According to DFT (r2SCAN), B5N4P in I-4 has a unit cell volume of 139.7 Å³ and a number of formula units Z of 2. According to GFN1-xTB (tight binding), zirconium disulfide in P4₂/nmc has a unit cell volume (6 atoms) of 125.8 Å³. At the DFT-PBE level, PbSi7C8 in P3m1 shows a unit cell volume (16 atoms) of 182.9 Å³ and a volume per atom of 11.43 Å³. According to PET-OMat-S (machine-learned potential), PdCuZnAl in P4mm has a unit cell volume (Z = 1) of 55.39 Å³. At the SevenNet-l3i5 (machine-learned potential) level, Co₂Ag₂AlAs in P3m1 shows a unit cell volume (Z = 1) of 93.35 Å³. At the HSE06+D3 level, LaPdBi in F4̄3m shows a unit cell volume (Z = 4) of 310.7 Å³ and a volume per atom of 25.89 Å³. At the DFT-PBEsol level, lutetium pyrosilicate in P4₃2₁2 shows a unit cell volume of 511.9 Å³ and a number of atoms in the cell of 44. According to rMS-RPBEl, Ti₃Ag in P4/mmm has a unit cell volume of 69.04 Å³ and a number of atoms in the cell of 4. According to r2SCAN+U, NiMn2O4 in Fdd2 has a unit cell volume (56 atoms) of 602.6 Å³. According to DFT (r2SCAN), CeMoO₄Cl in Pc has a unit cell volume (28 atoms) of 441.0 Å³ and a volume per atom of 15.75 Å³. According to r2SCANh, ordered In₀.₅Ga₀.₅P in Cmmm has a unit cell volume of 1148 Å³ and a number of atoms in the cell of 48. According to DFT (LDA), VCuGa₂ in P4/mmm has a unit cell volume of 51.10 Å³ and a number of atoms in the cell of 4. According to DFT (r2SCAN), rutile titanium dioxide in P4₂/mnm has a unit cell volume of 62.40 Å³ and a number of formula units Z of 2. At the r2SCAN+rVV10 level, GaB₃N₂Sb₂ in Pm shows a unit cell volume of 116.4 Å³ and a number of atoms in the cell of 8. According to DFT-PBEsol, WMoP₃As in Cm has a unit cell volume of 179.7 Å³ and a number of formula units Z of 2. According to r2SCAN+D3(BJ)-ATM, silica in P1 has a unit cell volume of 202.6 Å³, a number of atoms in the cell of 12 and a volume per atom of 16.89 Å³. According to SevenNet-0 (machine-learned potential), La₂OsIrSi₄ in Amm2 has a unit cell volume (16 atoms) of 306.4 Å³. According to DFT (r2SCAN), Li₆Zn₆SbO₄(AsO₄)₅ in P1 has a unit cell volume of 544.3 Å³ and a number of formula units Z of 1. At the DFT (r2SCAN) level, LaAg₂Al₂ in I4/mmm shows a unit cell volume (Z = 2) of 215.1 Å³. According to DFT (r2SCAN), VFePt₁₄ in P4/mmm has a unit cell volume of 239.7 Å³ and a number of atoms in the cell of 16. At the DFT-PBEsol level, Cu2CdSnS4 in Fmm2 shows a unit cell volume of 664.2 Å³ and a number of formula units Z of 4. At the MACE-MPA-0 (machine-learned potential) level, TaNb₂Mo₂Si₁₀ in Fmmm shows a unit cell volume of 842.8 Å³ and a number of formula units Z of 4. According to WC, rock-salt germanium selenide has a unit cell volume of 172.7 Å³ and a number of formula units Z of 4. At the SevenNet-0 (machine-learned potential) level, Mg₃S₂Se in Immm shows a unit cell volume (12 atoms) of 227.0 Å³.